Sr3BO3As [P6_3/mmc], hole carriers by HSE06+SOC -> highest power factor over relaxation time (300 K) 28 ×10¹⁰ W/(m K² s), highest power factor over relaxation time (600 K) 37 ×10¹⁰ W/(m K² s)
SnCd2SiAs4 [I-4], hole carriers by r2SCAN+SOC (remark: The undoped crystal's own electrons and holes change the coefficient by 10 μV/K or more up to 10¹⁸ per cm³ at 600 K and up to 10¹⁹ at 900 K, and the second set's often at heavier doping and lower temperature too. Those values hang on the gap, and on giving electrons and holes the same relaxation time. r2SCAN usually makes a gap too narrow. HSE06 gives these bands a gap of 0.89 eV) -> highest power factor over relaxation time (300 K) 9.8 ×10¹⁰ W/(m K² s), highest power factor over relaxation time (600 K) 33 ×10¹⁰ W/(m K² s), highest power factor over relaxation time (900 K) 56 ×10¹⁰ W/(m K² s)